Q: What does DFT-r2SCAN give for ScZn₃ (#63)?
A: The resistivity times mean free path along worst axis is 18.1 ×10⁻¹⁶ Ω m².

Task: estimate the DFT-r2SCAN result for Zr₅Pd (#123).
Answer: resistivity times mean free path along worst axis 22.0 ×10⁻¹⁶ Ω m²